DFT results

monoclinic ordered Sr₀.₅Ca₂.₅Sb₂ (No. 12) | r²SCAN+rVV10 | C11 32.6 GPa | C12 31.5 GPa | C13 11.6 GPa | C22 72.6 GPa | C23 24.1 GPa | C33 85.0 GPa
SrCa2Al9 (R-3m) | r2SCAN | C11 108 GPa | C12 35.7 GPa | C13 36.4 GPa | C33 125 GPa | C44 34.4 GPa | C14 -7.0 GPa
triclinic MoErO₄Br (No. 2) | r2SCAN | C45 1.4 GPa | C46 1.9 GPa | C56 4.6 GPa
orthorhombic ordered YIn₂.₅Ga₀.₅ (No. 55) | r2SCAN | C44 31.5 GPa | C55 31.7 GPa | C66 27.9 GPa
trigonal manganese ditelluride (MnTe₂) (No. 164) | r²SCAN+rVV10 | C11 74.4 GPa | C12 23.8 GPa | C13 25.0 GPa | C33 39.8 GPa | C44 10.4 GPa | C14 -7.0 GPa
ZnMnF4 (Pnc2) | r²SCAN+U | C11 141 GPa | C12 86.5 GPa | C13 64.3 GPa | C22 121 GPa | C23 83.8 GPa | C33 121 GPa
monoclinic AsPO₅ (No. 15) | r2SCAN | C46 12.1 GPa
cubic ordered In₀.₇₅Al₀.₂₅As (No. 215) | r²SCAN+rVV10 and r²SCAN | C11 92.0 GPa | C12 50.7 GPa | C44 42.3 GPa
monoclinic SnPdSc₂ (No. 11) | r2SCAN | C46 2.4 GPa
RuAl2 (Fddd) | r2SCAN | C11 371 GPa | C12 76.7 GPa | C13 108 GPa | C22 346 GPa | C23 87.0 GPa | C33 402 GPa
tetragonal Hf₃Ge (No. 86) | r2SCAN | C11 224 GPa | C12 97.6 GPa | C13 72.2 GPa | C33 241 GPa | C44 60.3 GPa | C66 78.1 GPa
orthorhombic Ba₅GeBi₂ (No. 62) | r²SCAN+rVV10 | C11 39.1 GPa | C12 15.3 GPa | C13 11.8 GPa | C22 51.7 GPa | C23 23.7 GPa | C33 40.9 GPa